Computed values

When ML Bi2Se3 contacted by VN(100) is calculated with r2SCAN+rVV10, the unrelaxed work of adhesion is 0.545 J/m^2, the height of the monolayer above the substrate surface is 2.976 Å, the WF of the contact is 3.789 eV and the shift of the vacuum level caused by the 2D overlayer is 0.773 eV.

When NbNiGa in F-43m is calculated with DFT (r2SCAN) (remark: signs depend on the cell's orientation), the d14 is 1.2 pC/N.

When trigonal SrVAsO6 in P-31c is calculated with DFT (r2SCAN), the average atomic basin volume of strontium from Bader analysis is 17.4 Å^3, the average atomic basin volume of vanadium from Bader analysis is 6.2 Å^3, the average atomic basin volume of arsenic from Bader analysis is 5.9 Å^3 and the average atomic basin volume of oxygen from Bader analysis is 14.1 Å^3.

We ran DFT (r2SCAN) on orthorhombic Ba2Rh5Ga4 in Fmmm and found that its imaginary part of the interband dielectric function at 3 eV is 9.9 and its imaginary part of the interband dielectric function at 5 eV is 5.0.

We ran r2SCAN-L on tetragonal MoPd4 in I4/m (+2% biaxial strain in the (001) plane) and found that its DOS within ~0.2 eV of E_F is 0.835 states/eV per atom, its strain energy is 7.240 meV per atom and its mean biaxial stress (tension positive) is 3.647 GPa.

As measured, CuInS2 (I-42d) has a Debye temperature of 273 K (roquesite, extrapolated to 0 K). We ran DFT (PBEsol) on roquesite (CuInS2) and found that its stiffness matrix element C44 is 38.68 GPa, its VRH Poisson's ratio is 0.343, its longitudinal sound velocity v_l (polycrystalline) is 4.790 km s⁻¹, its polycrystalline shear wave velocity is 2.341 km s⁻¹ and its Debye temperature (elastic) is 284.7 K.

We ran DFT (r2SCAN) on Zn3In5 in P-1 and found that its density of electronic states at ε_F is 0.34 per eV per atom.

We ran r2SCAN+rVV10 on NH4CdCl3-type SrHfSe3 and found that its electron density-of-states effective mass is 1.2 m0, its effective density of states at the conduction band edge at 300 K is 3.5e+19 cm⁻³, its energy difference between the first and second conduction bands is 0.00 eV, its hole effective mass is 0.49 m0, its density-of-states mass m_d* for holes is 0.59 m0 and its effective density of states at the valence band edge at 300 K is 1.2e+19 cm⁻³.

We ran DFT (r2SCAN) on hexagonal Ti6BP2 in P-62m and found that its volume-normalized absorption cross section of a small nanosphere in water (400–700 nm) is 14 μm²/μm³ and its volume-normalized absorption cross section of a small nanosphere in water (700–1350 nm) is 3.7 μm²/μm³.

When tetragonal NiRh4IrGa2 in P4/mmm is calculated with DFT (r2SCAN), the average Bader charge of Ni is 0.21 e, the average Bader charge of Rh is -0.30 e, the average Bader charge of Ir is -0.36 e and the average Bader charge of Ga is 0.67 e.

We ran BEEF-vdW on tetragonal ordered Ta0.2Nb0.8Mo(110) in P4/mmm (9.0 Å film) and found that its E_vac − E_F is 4.62 eV.

When a hexagonal HfB2(11-20)/tetragonal KN3(112) stack is calculated with r2SCAN+rVV10 (remark: this method failed a lab check: work of separation), the work of separation (WoS) is 1.57 J/m^2.

We ran r2SCAN+U on tetragonal NaCaVF6 in P42nm and found that its ΔE_f is -3.52 eV/atom.

We ran DFT (PBEsol) on cubic Na2InPb in F-43m and found that its DOS within ~0.2 eV of E_F is 0.621 states/eV per atom, its Fermi-surface average of v_F is 6.489 10⁵ m/s, its stiffness matrix element C11 is 25.15 GPa, its stiffness matrix element C12 is 27.50 GPa and its stiffness matrix element C44 is 9.18 GPa.

When hexagonal SrPdAs in P63/mmc is calculated with DFT (r2SCAN), the vibrational Helmholtz free energy at 50 K is 21 meV per atom, the vibrational Helmholtz free energy at 100 K is 15 meV per atom, the vibrational Helmholtz free energy at 200 K is -11 meV per atom, the vibrational Helmholtz free energy at 298 K is -49 meV per atom, the vibrational Helmholtz free energy at 600 K is -209 meV per atom and the vibrational Helmholtz free energy at 1000 K is -482 meV per atom.

We ran HSE06+SOC on electrons as charge carriers in 6R-PbI2 and found that its Seebeck coefficient S at T = 900 K and doping concentration 1e+18 cm⁻³ is -593 μV/K, its Seebeck coefficient S at T = 900 K and doping concentration 1e+19 cm⁻³ is -395 μV/K, its Seebeck coefficient S at T = 900 K and doping concentration 1e+20 cm⁻³ is -204 μV/K and its Seebeck coefficient S at T = 900 K and doping concentration 1e+21 cm⁻³ is -53 μV/K.